Task: estimate the DFT (r2SCAN) result for Mg4CdZnN4 (P4/mmm).
Answer: electronic permittivity by r2SCAN 4.38